Computed values

compound; symmetry; theory; result
ZrTiN2; P-6m2; DFT-PBEsol; "unit-cell volume 42.62 Å³; number of formula units Z 1"
VHf2TaSi4; Pmmm, #47; DFT-PBEsol; unit cell volume (8 atoms) 123.8 Å³
Ca4Au4As3P; Fmm2, #42; HISS; "unit cell volume 1074 Å³; number of formula units Z 4; volume per atom 22.37 Å³"
Cs4Pb3GeSb4; Cm, #8; PET-MAD-S 1.6+D3(BJ) (machine-learned potential); volume of the unit cell (Z = 2) 983.1 Å³
BaBi4O6Br2; I4/mmm, #139; r²SCAN+rVV10; "volume of the unit cell 508.3 Å³; number of atoms in the cell 26"
O3-NaCoO2; -; DFT-PBEsol; unit-cell volume (hexagonal axes, Z = 3) 111.3 Å³
CuPSe; Pnma, #62; r²SCANh; "unit-cell volume 231.8 Å³; number of atoms in the cell 12"
ScAg8Zn2; C2/m, #12; DFT-PBEsol; "unit cell volume 361.6 Å³; number of formula units Z 2"
Zr2PdAu3Al2; P3m1; EAM (force field); cell volume (Z = 1) 158.2 Å³
NbCrC; P3m1, #156; DFT-PBEsol; "unit cell volume 35.15 Å³; number of formula units Z 1"
Ba3HfPb2O9; P4/mmm, #123; DFT-PBEsol; volume of the conventional unit cell (15 atoms) 228.8 Å³
HfZrNi2Si4; P4mm, #99; DFT-PBEsol; "volume of the unit cell (8 atoms) 117.4 Å³; volume per atom 14.67 Å³"
Ti5Ga; Cmmm, #65; HISS; "unit-cell volume 197.8 Å³; number of formula units Z 2"
Y4GeTeS2; P2/m, #10; DFT-r2SCAN; "unit-cell volume 194.6 Å³; number of atoms in the cell 8; volume per atom 24.33 Å³"
CaTiO3; R-3; DFT-r2SCAN; unit cell volume (hexagonal axes, Z = 6) 365.5 Å³
cotunnite-type PbF2; -; r²SCAN+rVV10; unit cell volume (Z = 4) 186.7 Å³
V2H; C222, #21; DFT-r2SCAN; unit cell volume (6 atoms) 58.30 Å³
Zr2Pt2Bi; P4/mbm, #127; DFT-r2SCAN; "volume of the conventional unit cell 204.6 Å³; number of formula units Z 2"
InAlSn; P2, #3; DFT-r2SCAN; "unit cell volume 2062 Å³; number of formula units Z 26"
Ga2AlB3; C2/m, #12; DFT-r2SCAN; "unit cell volume (96 atoms) 1207 Å³; volume per atom 12.57 Å³"
Al3RhCo4Ir4; P2/m; DFT-r2SCAN; "cell volume 158.1 Å³; number of atoms in the cell 12"
Rb2CoAs2O7; P-42_1m, #113; r²SCAN+U; "conventional cell volume (24 atoms) 419.8 Å³; volume per atom 17.49 Å³"
ScNi2Si2; I4/mmm, #139; DFT-r2SCAN; "unit cell volume (Z = 2) 137.2 Å³; volume per atom 13.72 Å³"
BeZnPb2P2As2; P1, #1; DFT-r2SCAN; "cell volume 188.8 Å³; number of formula units Z 1"
La4Ti3O12; R-3, #148; DFT-r2SCAN; "unit cell volume (hexagonal axes) 702.2 Å³; number of formula units Z 3; volume per atom 12.32 Å³"
In2NP; Pmn21; PET-OMAD-S (machine-learned potential); unit cell volume (Z = 2) 158.8 Å³
PmMg9Zn6Bi11; P1, #1; DFT-r2SCAN; unit cell volume (Z = 1) 804.1 Å³
Rb2AgYCl6; P2_1/c, #14; r²SCAN+rVV10; "volume of the conventional unit cell 571.4 Å³; number of atoms in the cell 20; volume per atom 28.57 Å³"
NiZrWN4; P2/c, #13; DFT-r2SCAN; volume of the unit cell (Z = 2) 170.4 Å³
Ag3Cu4; Fmmm, #69; DFT-PBEsol; "unit cell volume 382.2 Å³; number of formula units Z 4; volume per atom 13.65 Å³"
MgAgCl3; P-31m; PET-OMAD-S (machine-learned potential); "volume of the conventional unit cell 226.1 Å³; number of atoms in the cell 10"
Mn2Fe2PdCo; P2/m, #10; MACE-MPA-0 (machine-learned potential); "volume of the conventional unit cell (6 atoms) 73.80 Å³; volume per atom 12.30 Å³"